Computed values

Al2GaInSb4 (#111)
functional: DFT (PBEsol)
cell volume V (8 atoms): 241.6 Å³

Ti2CGa MAX phase
functional: r2SCAN meta-GGA
unit-cell volume (Z = 2): 109.1 Å³